* ZrSeTe in P3m1: rev-vdW-DF2 unit-cell volume 82.79 Å³, number of formula units Z 1
* BaSrZrTiO6 in I-4: SevenNet-0+D3(BJ) (machine-learned potential) unit-cell volume (20 atoms) 270.7 Å³
* Hf2NbCN2 in I4mm: DFT (PBEsol) unit-cell volume (Z = 2) 135.9 Å³, volume per atom 11.33 Å³
* Bi2InO4F in C2/m: DFT (PBEsol) unit-cell volume 221.4 Å³, number of formula units Z 2
* Sb4Se3STe2 in Pm: PET-MAD-S 1.6+D3(BJ) (machine-learned potential) unit-cell volume 283.9 Å³, number of formula units Z 1
* VO2 in I4/mmm: SevenNet-l3i5 (machine-learned potential) unit-cell volume (Z = 8) 283.0 Å³
* Ti4SiC2Sb in P-6m2: DFT (PBEsol) unit-cell volume (8 atoms) 108.4 Å³
* MnFe11Pt4Pd2Ni2 in I4mm: DFT (r2SCAN) unit-cell volume (40 atoms) 524.7 Å³
* rubidium molybdate (Rb2MoO4) in Fd-3m: DFT (r2SCAN) unit-cell volume (Z = 8) 1096 Å³, volume per atom 19.58 Å³
* SrLiSb in P-6m2: PET-OMat-S (machine-learned potential) unit-cell volume (Z = 1) 87.32 Å³
* MgBe2H6 in Ibam: DFT (r2SCAN) unit-cell volume (36 atoms) 345.6 Å³
* CuPt-ordered InGaP2: r²SCANh unit-cell volume (hexagonal axes) 273.8 Å³, number of atoms in the cell 12
* C16H11IO in P1: r²SCAN+D3(BJ) unit-cell volume 315.0 Å³, number of atoms in the cell 29
* Li3TlI4 in Pmn2_1: DFT (PBE) unit-cell volume (16 atoms) 624.3 Å³
* CoNi3Pt2 in P3m1: hybrid DFT (HSE06) unit-cell volume (6 atoms) 79.64 Å³, volume per atom 13.27 Å³
* HfTiH3 in Cmmm: DFT (r2SCAN) unit-cell volume (Z = 4) 185.2 Å³, volume per atom 9.260 Å³
* CePt2Al3 in P6/mmm: DFT (PBEsol) unit-cell volume (6 atoms) 105.5 Å³
* Y3Si4 in Cmcm: DFT (r2SCAN) unit-cell volume 576.2 Å³, number of formula units Z 4
* Ba2RuH4 in P4_2/mnm: r²SCANh unit-cell volume 243.0 Å³, number of formula units Z 2
* rhombohedral antimony in R-3m: MACE-MPA-0 (machine-learned potential) (remark: doubtful: it relaxed to a cell whose proportions differ from the given one's by over 8%) unit-cell volume (hexagonal axes) 194.2 Å³, number of atoms in the cell 6
* Pb3SnSe4 in I4/mmm: GFN1-xTB (tight binding) unit-cell volume (16 atoms) 399.4 Å³
* LaNi2O6 in P-31m: r²SCAN+U unit-cell volume 106.5 Å³, number of atoms in the cell 9
* Ba2MnO3 in C2/c: r²SCAN+U unit-cell volume (48 atoms) 855.8 Å³
* Ac3AgGeS7 in P6_3: hybrid DFT (HSE06) unit-cell volume (24 atoms) 601.7 Å³
* TiP-type HfAs in P6_3/mmc: SCAN unit-cell volume 154.6 Å³, number of formula units Z 4
* Nd3FeGaS7 in P6_3: DFT (r2SCAN) unit-cell volume (24 atoms) 528.7 Å³, volume per atom 22.03 Å³
* Zr2TiSnN4Cl4 in Fmm2: r²SCAN+D3(BJ) unit-cell volume (48 atoms) 906.7 Å³
* HgZnSe2 in R3m: DFT (r2SCAN) unit-cell volume (hexagonal axes) 623.9 Å³, number of formula units Z 6
* copper iron sulfide (CuFeS2) in Pmc2_1: DFT (r2SCAN) unit-cell volume (8 atoms) 144.2 Å³, volume per atom 18.03 Å³
* TaNbCN in Pmm2: DFT (PBE) unit-cell volume (4 atoms) 44.98 Å³
* Tl(NH3)2Br in C2/c: r²SCAN+rVV10 unit-cell volume (Z = 4) 537.6 Å³
* Mo2P3 in P-6m2: HISS unit-cell volume (5 atoms) 75.13 Å³